When PtTi3O (I4/mcm, tetragonal) is calculated with r²SCAN (remark: metallic, and in good metals electrons carry most of the heat), the κ_min is 1.0 W/m·K.